DFT results

CsPbF3(110) (Pm-3m)/CdS(11-20) (P63mc) interface by r2SCAN+rVV10 with HSE06 band edges => band offset VBM(CsPbF3) − VBM(CdS) 0.313 eV
LaSb5O12(10-14) (R-3m)/InP(110) (F-43m) interface by r2SCAN+rVV10 with HSE06 band edges => band offset VBM(LaSb5O12) − VBM(InP) -2.47 eV, band offset CBM(LaSb5O12) − CBM(InP) 0.850 eV
Pm-3m KTaO3(110) on R-3m KHoS2(10-14) by r2SCAN+rVV10 with HSE06 band edges (remark: 4f levels left out) => band offset VBM(KTaO3) − VBM(KHoS2) -3.10 eV, band offset CBM(KTaO3) − CBM(KHoS2) -2.85 eV
P63mc BeO(11-20) on Fm-3m BaS(100) by r2SCAN+rVV10 with HSE06 band edges => band offset VBM(BeO) − VBM(BaS) -2.60 eV, band offset CBM(BeO) − CBM(BaS) 3.93 eV
SrWO4(101) (I41/a)/In2Se3(10-10) (P61) interface by r2SCAN+rVV10 with HSE06 band edges => band offset VBM(SrWO4) − VBM(In2Se3) -1.94 eV, band offset CBM(SrWO4) − CBM(In2Se3) 2.15 eV
P4/nmm BaHfN2(001) on Fm-3m MgO(100) by r2SCAN+rVV10 with HSE06 band edges => band offset VBM(BaHfN2) − VBM(MgO) 1.76 eV, band offset CBM(BaHfN2) − CBM(MgO) -2.79 eV
Pnma GaO2H(100) on Fm-3m PbSe(100) by r2SCAN+rVV10 with HSE06 band edges => band offset VBM(GaO2H) − VBM(PbSe) -4.41 eV, band offset CBM(GaO2H) − CBM(PbSe) 0.801 eV
F-43m GaP(100) on P-4m2 InGaP2(001) [zincblende (100)], fit 3 by r2SCAN+rVV10 (remark: not checked against measurements) => band offset VBM(GaP) − VBM(InGaP2) -0.13 eV, band offset CBM(GaP) − CBM(InGaP2) 0.26 eV
Fdd2 Ba3P4(110) on Fm-3m Li2O(111) by r2SCAN+rVV10 with HSE06 band edges => band offset VBM(Ba3P4) − VBM(Li2O) 2.23 eV, band offset CBM(Ba3P4) − CBM(Li2O) -3.37 eV
P21/c La2SiO5(010) on F-43m InSb(110) by r2SCAN+rVV10 with HSE06 band edges => band offset VBM(La2SiO5) − VBM(InSb) -3.63 eV, band offset CBM(La2SiO5) − CBM(InSb) 2.52 eV
Cmc21 Rb2Se3(110) on F-43m GaAs(111)B, fit 2 by r2SCAN+rVV10 with HSE06 band edges => band offset VBM(Rb2Se3) − VBM(GaAs) -1.05 eV, band offset CBM(Rb2Se3) − CBM(GaAs) -0.809 eV
Fm-3m Mg2Si(111) on P-3m1 La2O3(0001) by r2SCAN+rVV10 with HSE06 band edges => band offset VBM(Mg2Si) − VBM(La2O3) 3.37 eV, band offset CBM(Mg2Si) − CBM(La2O3) -1.36 eV
ZnSe(100) (F-43m)/ZnGeAs2(100) (I-42d) interface, lattice match 2 by HSE (remark: not checked against measurements) => band offset VBM(ZnSe) − VBM(ZnGeAs2) -0.65 eV, band offset CBM(ZnSe) − CBM(ZnGeAs2) 0.65 eV
Pnma Mg2SiO4(100) on P63/mmc MoTe2(0001) by r2SCAN+rVV10 with HSE06 band edges => band offset VBM(Mg2SiO4) − VBM(MoTe2) -1.50 eV, band offset CBM(Mg2SiO4) − CBM(MoTe2) 4.08 eV
CaTe(100) (Fm-3m)/ZrO2(111) (Fm-3m) interface by r2SCAN+rVV10 with HSE06 band edges => band offset VBM(CaTe) − VBM(ZrO2) 3.34 eV, band offset CBM(CaTe) − CBM(ZrO2) 0.367 eV
P63mc CdSe(11-20) on P42/nmc HfO2(001) by r2SCAN+rVV10 with HSE06 band edges => band offset VBM(CdSe) − VBM(HfO2) 2.39 eV, band offset CBM(CdSe) − CBM(HfO2) -2.46 eV